Computed values

Within PET-OMAD-S (machine-learned potential), zinc-blende MgSe in F-43m is found to have a volume of the unit cell (Z = 4) of 209.2 Å³.
Hg2STe in P3m1 was studied in SCAN, where its volume of the unit cell equals 119.8 Å³ and its number of atoms in the cell equals 4.
SnGeSeTe in R3m was studied in PBE, where its volume of the unit cell (hexagonal axes) equals 337.9 Å³, its number of formula units Z equals 3 and its volume per atom equals 28.16 Å³.
PtNbTa<sub>2</sub> in P4/mmm was studied in HSE06, where its volume of the unit cell equals 68.03 Å³ and its number of formula units Z equals 1.
Within BEEF-vdW, ordered RhPSe<sub>0.25</sub>S<sub>0.75</sub> in R3 is found to have a volume of the unit cell (hexagonal axes) of 573.0 Å³ and a number of atoms in the cell of 36.
SnPtLa<sub>3</sub> in Pnma was studied in r2SCAN+rVV10, where its volume of the unit cell (20 atoms) equals 629.2 Å³ and its volume per atom equals 31.46 Å³.
Co<sub>2</sub>PrB<sub>2</sub> in I4/mmm was studied in r2SCAN, where its volume of the unit cell (Z = 2) equals 128.8 Å³ and its volume per atom equals 12.88 Å³.
Within r2SCAN, trirutile-type MoLi<sub>2</sub>F<sub>6</sub> is found to have a volume of the unit cell of 198.9 Å³ and a number of atoms in the cell of 18.
HgZn<sub>2</sub>S<sub>3</sub> in Cmc2<sub>1</sub> was studied in r2SCAN+D3(BJ)-ATM+SOC, where its volume of the unit cell equals 507.4 Å³ and its number of atoms in the cell equals 24.
Within SCAN+rVV10, Bi<sub>4</sub>Ag<sub>2</sub>Ba<sub>3</sub> in C2/m is found to have a volume of the unit cell of 622.2 Å³ and a number of formula units Z of 2.
PbBaTe<sub>2</sub> in R3m was studied in SCAN, where its volume of the unit cell (hexagonal axes, 12 atoms) equals 469.4 Å³ and its volume per atom equals 39.12 Å³.
Within PBEsol, Bi<sub>2</sub>AgPO<sub>6</sub> in P2/m is found to have a volume of the unit cell of 139.9 Å³, a number of formula units Z of 1 and a volume per atom of 13.99 Å³.